Simulation summary

compound & space group & case & functional & remark & result & observed \\
\hline
Mn2Mg3O8 & Cmce & - & r²SCAN+U and HSE06 & - & frequency of the most intense IR-active phonon 789 cm-1; absolute infrared intensity of the most intense band 1543 km/mol; summed IR intensity ΣI_IR 9814 km/mol; frequency of the highest polar LO mode 916 cm-1 & - \\
AgSbF7 & Pnma & - & r²SCAN & - & mean Bader effective charge QB of Ag 1.37 e; mean Bader effective charge QB of Sb 3.40 e; mean Bader effective charge QB of F -0.68 e & - \\
Sn3InCr4Ti8 & P-43m & double counting: fixed, bands: pbesol, kelvin: 600 & PBEsol+DMFT at 600 K with a fixed double counting, paramagnetic & - & DMFT bandgap Eg in the PM phase 0.0 eV; m*/m_DFT from DMFT 2.84; Sommerfeld parameter γ per f.u. in dynamical mean-field theory (DMFT) 139.6 mJ/(mol K²); DMFT persistent local moment 1.93 μB; DMFT instantaneous local magnetic moment 2.87 μB & - \\
BiY3O3 & C2/m & hydrogen at an interstitial site (H_{i}), at the allowed chemical potentials that minimize its formation energy & r²SCAN with HSE06 band edges & further charges may be stable & formation energy with the Fermi level at midgap -0.26 eV & - \\
c-silicon & - & antimony–chlorine complex (Sb_{Si}–Cl_{i}) & r²SCAN & - & metastable (+/0) level relative to the valence band maximum 0.37 eV & - \\
CdNa2I4 & I-42m & - & r²SCAN & - & min. optical phonon freq. at Γ (imag. as negative) 20.86 cm-1 & - \\
monolayer GeSe on Al(111) & - & - & r²SCAN+rVV10 & - & unrelaxed separation energy per unit area 0.641 J m-2; sheet-to-surface distance 2.93 angstrom; WF of the contact 4.11 eV; vacuum level shift on adding the 2D layer 0.177 eV & - \\
In2LiS3I & Cm & - & HSE & - & density 3.934 g/cc; ⟨dNN⟩ 2.494 angstrom; a 13.59 angstrom; b lattice parameter 3.996 angstrom; c 7.240 angstrom; interaxial angle β in the conventional cell 99.22 deg & - \\
AuBiO2 & P21/m & - & HSE & - & calculated Eg 1.85 eV & - \\
In2Pd & I4/mcm & neutral native palladium interstitial (Pd_{i}), supercell of 24 atoms & GGA-PBEsol & - & DOS within ~0.4 eV of EF 0.408 states/eV per atom & - \\
CdMg4O5 & C2/m & - & HSE & - & calculated direct gap Eg,dir 4.835 eV & - \\
Mg5Au4Bi & P4/mmm & - & r²SCAN & - & shear elastic modulus 13 GPa; E 38 GPa & - \\
BaBiO2I & I4mm & +4.5% shear strain between [100] and [001] & r²SCAN & - & min. optical phonon freq. at Γ (imag. as negative) 52.80 cm-1; direction-averaged optical dielectric constant 5.088; static refractive index n(0) averaged over directions 2.256 & - \\
WMnP2 & P63/mmc & - & WC & - & magnetic moment 0.38 μB/atom & - \\
UGa2PbCl8 & P2/m & - & r²SCAN+rVV10 shifted to the HSE06 gap & - & calculated absorption edge offset above Eg 0.41 eV; direct absorption onset at α = 10 μm⁻¹ 4.86 eV; linear absorption coefficient (direct transitions, 589 nm) 0.00 per μm; ideal solar cell efficiency for a 0.5 μm thick absorber with direct absorption only 5.4 % & - \\
wurtzite aluminum nitride & P63mc & beryllium–yttrium complex (Be_{Al}–Y_{Al}) & HSE & - & pairing energy for (Be_{Al}–Y_{Al})^0 formed from Be_{Al}^0 + Y_{Al}^0 (energy released on pairing) 0.28 eV; pairing energy for (Be_{Al}–Y_{Al})^- formed from Be_{Al}^- + Y_{Al}^0 (energy released on pairing) 0.17 eV & - \\
SnAg2Ba8 & P1 & - & r²SCAN & - & E_hull 64 meV per atom; atomization energy per atom 2.54 eV/atom; density 4.57 g/cc; formation energy E_f calculated with spin–orbit coupling (SOC) -0.243 eV/atom & - \\
Be2TeSe & I-42d & F on Se's site, in the growth that favours it most & r²SCAN with HSE06 band edges & - & formation energy (charge +1, Fermi level at VBM) 0.73 eV; formation energy (charge 0, Fermi level at VBM) 2.88 eV; formation energy (charge -1, Fermi level at VBM) 5.05 eV & - \\
VCoNiS4 & Imma & - & r²SCAN & - & Ni 3d electron count per atom (filled states) 8.7; occupied Ni 3d band centre relative to EF -1.86 eV; Co 3d electron count per atom (filled states) 7.7; occupied Co 3d band centre relative to EF -1.91 eV; V 3d electron count per atom (filled states) 3.7; occupied V 3d band centre relative to EF -2.21 eV & - \\
PdCo2Fe & P4/mmm & - & MACE-MPA-0 (machine-learned potential) & - & B0 177 GPa & - \\
PaMn2Rb3O8 & C2 & - & r²SCAN+U & - & net magnetization 0.28 T & - \\
vanadium diselenide/1L-ZrNCl contact & - & - & r²SCAN+rVV10 & - & unrelaxed separation energy per unit area 0.240 J m-2; sheet-to-surface distance 3.393 angstrom; WF of the contact 5.231 eV; vacuum level shift on adding the 2D layer -0.093 eV & - \\
Y2CaCSb & P4/mmm & - & r²SCAN & - & EFG tensor eigenvalue Vzz for C 0.79 ×10²¹ V/m²; EFG asymmetry parameter η at the C site 0.00; EFG tensor eigenvalue Vzz for Sb 4.62 ×10²¹ V/m²; EFG asymmetry parameter η at the Sb site 0.00; absolute value of the nuclear quadrupole coupling constant of antimony 60.6 MHz; highest nuclear quadrupole resonance frequency of antimony 18.2 MHz & - \\
silver tetrathiophosphate & Pmn21 & silver-site platinum (Pt_{Ag}) & the study of a defect (r²SCAN, against HSE06's band edges) & - & energy of formation of the defect with the Fermi energy at the gap centre, in the growth limit that favours it 1.74 eV & - \\
HgAg2SiTe3Se & Cm & - & HSE & - & calculated min. direct gap 0.93 eV & - \\
IrTi & Cmmm & +0.75% isotropic strain within the (001) plane & HSE & - & calculated Eg 0.00 eV & unstrained IrTi (phase not stated): band gap 0 eV (a metal, no gap) \\
ScF3 & Pm-3m & Ce on Sc's site & r²SCAN with HSE06 band edges & - & emission bandwidth at 300 K for hole capture by a center of charge 0 0.88 eV & - \\
TaPb2ScO6 & Amm2 & - & GGA-PBEsol & - & isotropic aggregate VS 2.426 km s⁻¹; Debye temperature from elastic constants 338.3 K & - \\
LaIr4Sn6 & I-42m & - & r²SCAN & - & interband ε2 averaged over 800–2500 nm 11 & - \\
As2Te2S & R-3m & n-type conduction & HSE06 with spin–orbit coupling & - & 300 K Seebeck coefficient when doped to 1e+18 carriers per cubic centimeter -262 μV/K; 300 K Seebeck coefficient when doped to 1e+19 carriers per cubic centimeter -118 μV/K; 300 K Seebeck coefficient when doped to 1e+20 carriers per cubic centimeter -73 μV/K & - \\
GaCuTeS & Cc & tellurium vacancy (V_{Te}) & DD-RSH-CAM & further charges may be stable & (2+/0) level relative to the valence band maximum 0.34 eV; (2+/0) level's depth below the conduction band minimum 1.65 eV; (0/2−) level relative to the valence band maximum 1.53 eV; (0/2−) level's depth below the conduction band minimum 0.46 eV & - \\
Ga5Au2Mg4 & P2/m & - & r²SCAN & - & dNN(Au–Ga) 2.62 angstrom; NN Ga–Ga separation 2.66 angstrom; dNN(Mg–Au) 2.76 angstrom & - \\